Calculated properties

- orthorhombic VSnO4 (space group Cmmm, orthorhombic), start: HSE06: spin-polarised G0W0 from HSE06 (with r²SCAN+U's spin-orbit coupling added) band gap by G0W0 from HSE06 with spin-orbit coupling 2.91 eV, splitting of the conduction edge between the spins by G0W0 from HSE06 with spin-orbit coupling 0.57 eV, margin from the conduction edge up to the lowest empty d level by G0W0 from HSE06 with spin-orbit coupling 0.00 eV